DFT results

r2SCAN+rVV10, by a search for non-collinear orders predicts that MnCH3PO3·H2O (Pnma) has a net moment with spins free to turn of 0.00 μB per formula unit.